Computed values

formula & space group & functional & remark & result & measured \\
\hline
CsPb$_{2}$GaF$_{8}$ & P$\bar{1}$, triclinic & HSE & - & calculated min. direct gap 5.72 eV; calculated electronic band gap E$_{g}$ with SOC included 5.40 eV; calculated direct gap E$_{g}$,dir with spin-orbit coupling included 5.40 eV & - \\
InGeTe$_{3}$ & P$\bar{3}$1m, trigonal & HSE06+D3 & - & calculated min. direct gap 1.08 eV; calculated electronic band gap E$_{g}$ with SOC included 0.47 eV; ρ$_{calc}$ 6.38 g/cm3; decomposition energy ΔE$_{d}$ (compound minus competing phases) -26 meV per atom & - \\
Na2Pb3Te4 & C2/m & HSE & - & calculated min. direct gap 1.88 eV; calculated electronic band gap E$_{g}$ with SOC included 1.11 eV; calculated direct gap E$_{g}$,dir with spin-orbit coupling included 1.15 eV & - \\
Sn3Se3S & P21/m & HSE & - & calculated min. direct gap 1.17 eV; calculated electronic band gap E$_{g}$ with SOC included 0.97 eV & - \\
CuAl$_{2}$Se$_{3}$I & Cm, monoclinic & HSE & - & calculated min. direct gap 2.44 eV; calculated electronic band gap E$_{g}$ with SOC included 2.38 eV; calculated direct gap E$_{g}$,dir with spin-orbit coupling included 2.41 eV & - \\
CuPO3 & R-3 & r²SCAN & - & calculated min. direct gap 2.34 eV & - \\
orthorhombic potassium perchlorate & - & HSE & - & calculated min. direct gap 7.95 eV & band gap = 6.0 eV (approximate value) \\
Li2CuAsO4 & Pmn21 & HSE & - & calculated min. direct gap 2.82 eV; calculated electronic band gap E$_{g}$ with SOC included 2.49 eV & - \\
YGaN2 & Pmc21 & HSE & - & calculated min. direct gap 2.42 eV; ρ$_{calc}$ 5.39 g/cm3; decomposition energy ΔE$_{d}$ (compound minus competing phases) 211 meV per atom & - \\
CuMgO2 & I41/amd & r²SCAN & - & calculated min. direct gap 0.69 eV & - \\
CsUVCl$_{6}$ & P312, trigonal & HSE & - & calculated min. direct gap 3.12 eV & - \\
ytterbium(II) fluoride & P4$_{2}$/mnm, tetragonal & HSE & - & calculated min. direct gap 1.41 eV & - \\
TlInP$_{2}$Se$_{6}$ & P$\bar{1}$, triclinic & r2SCANh & - & calculated min. direct gap 2.51 eV & - \\
K$_{2}$TbNpO$_{6}$ & Fm$\bar{3}$m, cubic & HSE & 4f levels left out & calculated min. direct gap 3.11 eV; calculated electronic band gap E$_{g}$ with SOC included 2.75 eV; calculated direct gap E$_{g}$,dir with spin-orbit coupling included 2.75 eV & - \\
FeIn(BO$_{3}$)$_{2}$ & R$\bar{3}$, rhombohedral & r2SCAN+U & - & calculated min. direct gap 2.64 eV & - \\
CsRbOsO$_{4}$ & I$\bar{4}$, tetragonal & HSE & - & calculated min. direct gap 3.06 eV; calculated electronic band gap E$_{g}$ with SOC included 2.83 eV; calculated direct gap E$_{g}$,dir with spin-orbit coupling included 2.93 eV & - \\
Cs$_{2}$TlInF$_{6}$ & Fm$\bar{3}$m, cubic & HSE & - & calculated min. direct gap 5.84 eV; calculated electronic band gap E$_{g}$ with SOC included 5.19 eV; calculated direct gap E$_{g}$,dir with spin-orbit coupling included 5.70 eV & - \\
MgMn2O4 & Cc & r2SCAN+U & - & calculated min. direct gap 0.94 eV & - \\
PH$_{4}$Cl & P4/nmm, tetragonal & HSE & - & calculated min. direct gap 5.80 eV; calculated electronic band gap E$_{g}$ with SOC included 5.78 eV & - \\
Na$_{2}$PbNpO$_{6}$ & P2$_{1}$/c, monoclinic & HSE & - & calculated min. direct gap 2.75 eV & - \\
K3Ge(OH)S3·H2O & P-1 & HSE & - & calculated min. direct gap 4.50 eV; calculated electronic band gap E$_{g}$ with SOC included 4.39 eV & band gap = 3.7 eV (triclinic) \\
CsPbCoCl$_{5}$ & C2/c, monoclinic & HSE & - & calculated min. direct gap 3.99 eV; calculated electronic band gap E$_{g}$ with SOC included 3.82 eV & - \\
MgFeAlO4 & P4122 & HSE & - & calculated min. direct gap 4.30 eV & - \\
Mn$_{2}$Fe$_{3}$Nb(PO$_{4}$)$_{6}$ & R3, rhombohedral & HSE & - & calculated min. direct gap 3.42 eV & - \\